formula	space group	case	theory	remark	VBM depth below vacuum [eV]
In4Sn3O12 (indium tin oxide)	P1	(10-4) surface plane, top layer O, then 4 O, from the bulk band edges	HSE06 hybrid DFT	-	7.89
Ca2LaSnN (calcium lanthanum tin nitride)	P4/mmm	(110) surface plane	r2SCAN meta-GGA	-	2.06
ordered In0.6Ga0.4As0.4Sb0.6(100) surface	I-4m2	d_slab = 6.6 Å	r2SCAN meta-GGA	-	4.64
half-Heusler LiZnAs	F-43m	(110) surface, 8.3 Å film	r2SCAN+D3(BJ)	-	4.11
Pb3Y2Si3O12	P63/m	(10-11) surface	r2SCAN meta-GGA	-	6.52
CaLaAl3O7 (calcium lanthanum aluminum oxide)	P21	(10-1) surface plane, top layer O, then CaAlO, from the bulk band edges	r2SCAN meta-GGA	-	6.91
K2Li3Br5	C2/m	(010) surface, 4.2 Å film	HSE06 hybrid DFT	-	7.44
W3Te2Se4	P-6m2	(0001) surface, ending in Se over W, Se and Te, from the bulk band edges	r2SCAN+rVV10	-	4.84
GeO8Sr6(100) surface	Fm-3m	top layer Sr2GeO4, then O, from the bulk band edges	HSE06 hybrid DFT	-	4.82
rhodium(III) iodide (RhI3)	C2/m	(001) surface plane	r2SCAN+rVV10	-	5.79
Nd2Te3	Pnma	(101) surface, ending in Te over Te and Te, from the bulk band edges	r2SCAN+rVV10	4f levels left out	5.37
ZnTaO3 (zinc tantalum oxide)	P-1	(102) surface plane	r2SCAN meta-GGA	-	5.89
Bi6Cr2O15 (bismuth chromium oxide)	Ccc2	(110) surface plane, ISPIN = 1	r2SCAN meta-GGA	-	7.77
YPSe3S	P-1	(011) surface, ending in Se (out of YSe) over Se, P, Y (out of YSe) and S, from the bulk band edges	HSE06 hybrid DFT	-	6.51
SrLaAgSe3 (strontium lanthanum silver selenide)	P21/m	(100) surface plane, d_slab = 15.3 Å	DFT (PBEsol)	-	5.22
AlAsBe3Te3(110) surface	Pmn21	-	r2SCAN meta-GGA	-	5.54